Calculated properties

Within optB88-vdW, TaAsO5 (space group P4/nmm) is found to have a unit cell volume of 179.8 Å³ and a number of atoms in the cell of 14.

Within r2SCAN, MgSe (space group P6₃/mmc) is found to have a unit cell volume of 326.7 Å³, a number of atoms in the cell of 16 and a volume per atom of 20.42 Å³.

GGG (Gd₃Ga₅O₁₂) was studied in r2SCAN, where its unit cell volume equals 1896 Å³ and its number of atoms in the cell equals 160.

Within SCAN+rVV10, Ag₄Mg₅In (space group P4/mmm) is found to have a unit cell volume (10 atoms) of 183.3 Å³.

Within r2SCAN, Ir₂MnAl (space group R3̄m) is found to have a unit cell volume (hexagonal axes) of 328.6 Å³ and a number of formula units Z of 6.

Within r2SCAN, chalcopyrite ZnSnAs2 (space group I-42d) is found to have a unit cell volume (Z = 4) of 402.7 Å³.

Within rev-vdW-DF2, PtMoS4 (space group P2/m) is found to have a unit cell volume (Z = 1) of 111.4 Å³.

Within r2SCAN, Hf3HgB4 (space group Pmmm) is found to have a unit cell volume (Z = 1) of 101.0 Å³ and a volume per atom of 12.62 Å³.

Within r2SCAN+rVV10, Cu₃NbSe₄ (space group I4̄2m) is found to have a unit cell volume of 343.5 Å³ and a number of atoms in the cell of 16.

Sr₂As₂O₇ (space group C2/m) was studied in r2SCAN, where its unit cell volume (22 atoms) equals 357.1 Å³.

Within r2SCAN, LiIrS₂ (space group Pnma) is found to have a unit cell volume of 241.4 Å³, a number of formula units Z of 4 and a volume per atom of 15.09 Å³.

Cu₂MgGeSe₄ (space group I4̄2m) was studied in r2SCAN+rVV10, where its unit cell volume equals 357.1 Å³ and its number of atoms in the cell equals 16.